Task: estimate the r2SCAN+rVV10 result for Hg8Mo3O13 (space group P2/c).
Answer: frequency of the lowest-lying optic mode at the zone centre 15 cm^-1 and frequency of the highest optical mode at the Γ point (LO–TO splitting included) 935 cm^-1

Task: estimate the DFT-r2SCAN result for intermetallic Au2ZrAl (space group Fm-3m).
Answer: frequency of the lowest-lying optic mode at the zone centre 82 cm^-1 and maximum zone-center phonon frequency without the nonanalytic correction 197 cm^-1